Calculated properties

DFT (r2SCAN) gives hexagonal Ba2PdNiSb2 (P-6m2) a cell volume (Z = 1) of 175.8 Å³.
r2SCAN+rVV10 predicts that chalcopyrite CuGaTe2 (I-42d) has a conventional cell volume of 430.4 Å³, a number of formula units Z of 4 and a volume per atom of 26.90 Å³.
DFT (r2SCAN) predicts that tetragonal TaPt (P4/mmm) has a volume of the unit cell of 32.44 Å³, a number of atoms in the cell of 2 and a volume per atom of 16.22 Å³.
MACE-MPA-0+D3(BJ) (machine-learned potential) predicts that Li7Cu2N3 (R-3m) has a unit-cell volume (hexagonal axes, Z = 3) of 377.9 Å³ and a volume per atom of 10.50 Å³.
DFT (PBEsol) predicts that rhombohedral Zr2ZnN (R-3m) has a volume of the unit cell (hexagonal axes, 12 atoms) of 188.5 Å³.
DFT (PBEsol) predicts that tetragonal Fe5BSi2 (I4/mcm) has a cell volume of 320.7 Å³ and a number of formula units Z of 4.
DFT (PBEsol) gives tetragonal Hf2Nb3N5 (I4/mmm) a cell volume V (Z = 2) of 217.2 Å³.
PBEsol+D3(BJ) gives orthorhombic CO2 (Pnma) a unit cell volume (Z = 4) of 170.8 Å³ and a volume per atom of 14.23 Å³.
optB86b-vdW predicts that SrMg2N2 (P-3m1) has a volume of the conventional unit cell of 71.95 Å³ and a number of atoms in the cell of 5.
rev-vdW-DF2 predicts that orthorhombic Ba2SbTe2F3 (Aem2) has a volume of the unit cell of 857.3 Å³ and a number of formula units Z of 4.
DFT (PBEsol) predicts that tetragonal HfRh4Zn2Si (P4/mmm) has a cell volume of 110.0 Å³ and a number of formula units Z of 1.
PET-OMat-S (machine-learned potential) gives orthorhombic HfTa2Cu3Zn6 (Cmm2) a cell volume V of 360.6 Å³ and a number of atoms in the cell of 24.
DFT (PBEsol) gives Sn4GeS4Se (R3m) a conventional cell volume (hexagonal axes) of 699.0 Å³ and a number of atoms in the cell of 30.
HSE06+D3(BJ) predicts that orthorhombic ZrCl3Br (Pmn21) has a unit cell volume (Z = 2) of 321.7 Å³.
DFT (PBEsol) gives AlCNi3 (Pm-3m) a unit-cell volume of 52.04 Å³ and a number of formula units Z of 1.
DFT (PBEsol) predicts that cubic TiMnCoGe (F-43m) has a cell volume V (Z = 4) of 189.4 Å³.